Crystal, Symmetry, System, Functional, Remark, Result
Mn3O5F, P2/m, -, r²SCAN+U, -, density of electronic states at εF 0.16 per eV per atom
Y3Mg7Ru, P63/mmc, -, DFT-r2SCAN, -, compression modulus 44 GPa
Al7BN8, Cm, -, DFT-r2SCAN, signs depend on the cell's orientation, NLO coefficient d11 3.29 pm/V; NLO coefficient d33 0.51 pm/V; NLO coefficient d12 -0.25 pm/V; NLO coefficient d32 -0.09 pm/V; NLO coefficient d31 0.05 pm/V; NLO coefficient d13 0.01 pm/V
Zr2Ni4InAl, P-3m1, -, DFT-r2SCAN, -, compression modulus 155 GPa
NbCuAl, Amm2, -, DFT-r2SCAN, -, G 101 GPa; Young's modulus E 253 GPa
La3Pd4Sb4, Immm, -, DFT-r2SCAN, -, "colour parameter L* 72; CIELAB a* (+ red, − green) 3; b* 2; metric chroma C*ab 4"
Ba2Si3O8, P21, -, DFT-r2SCAN, -, pressure coefficient of the band gap dE_g/dP 62.4 meV/GPa; calculated hydrostatic deformation potential of the gap (dE_g/dlnV) -3.89 eV; calculated derivative of the smallest direct gap with respect to ln V -3.89 eV; bulk modulus B 62.3 GPa
Rb2VCl5, Fmm2, -, r²SCAN+U+rVV10, -, Néel point 3.5 K; mean-field ordering temperature 4.6 K; Curie–Weiss temperature -2.8 K; bandwidth of spin-wave excitations 1.4 meV; highest magnon speed 0.74 km s⁻¹; min. magnon speed 0.50 km s⁻¹
NaLi3(NH2)4, I-4, mobile holes (h⁺), HSE06+SOC, -, thermoelectric power at 600 K and a carrier density of 1e+18 cm⁻³ 862 uV/K; thermoelectric power at 600 K and a carrier density of 1e+19 cm⁻³ 664 uV/K; thermoelectric power at 600 K and a carrier density of 1e+20 cm⁻³ 466 uV/K; thermoelectric power at 600 K and a carrier density of 1e+21 cm⁻³ 266 uV/K
Cs2AgCuTe2, P-6m2, -, DFT-r2SCAN, -, minimum optical phonon frequency ω_min at the Γ point (imaginary modes negative) 38.86 cm-1
VMnAs2, P-3m1, -, DFT-r2SCAN, -, orbital-resolved DOS at EF for V 3d (eV⁻¹ per V atom) 0.71; orbital-resolved DOS at EF for Mn 3d (eV⁻¹ per Mn atom) 0.30; orbital-resolved DOS at EF for As 4s (eV⁻¹ per As atom) 0.020; orbital-resolved DOS at EF for As 4p (eV⁻¹ per As atom) 0.16
Sn3Ge2Si3, P3m1, at 1 GPa, PET-OMat-S (machine-learned potential), -, V/N 26.3 A^3/atom
LaZn2, Imma, -, DFT-r2SCAN, -, "ħω_p,a 3.8 eV; b-axis plasma energy 3.7 eV; Drude plasma energy ħω_p in the c direction 3.6 eV"
zinc-blende GaAs, -, S_{As}-Se_{As}, DFT-HSE06, the host may rearrange around S_As–Se_As(0), "binding energy of the complex (S_{As}• + Se_{As}• + 2 e⁻ → (S_{As}–Se_{As})×, positive means attraction) 0.06 eV"
MgV2O4, P1, -, r²SCAN+U shifted to the HSE06 gap, -, refractive index n (λ → ∞) 2.09; ε_inf 4.35; index of refraction n for 589 nm light 2.18; long-wavelength birefringence 0.099; birefringence value (Δn) at λ = 589 nm 0.144; direct optical absorption onset E_onset at 1 μm⁻¹ 2.82 eV
Hf2Se3S3, Pm, mobile holes (h⁺), r²SCAN+SOC, "The undoped crystal's own electrons and holes change the coefficient by 10 μV/K or more up to 10¹⁸ per cm³ at 600 K and up to 10¹⁹ at 900 K, and the second set's often at heavier doping and lower temperature too. Those values hang on the gap, and on giving electrons and holes the same relaxation time. r2SCAN usually makes a gap too narrow. HSE06 gives these bands a gap of 1.21 eV", maximum S²σ/τ at 300 K 7.3 ×10¹⁰ W/(m K² s); maximum S²σ/τ at 600 K 14 ×10¹⁰ W/(m K² s); maximum S²σ/τ at 900 K 21 ×10¹⁰ W/(m K² s)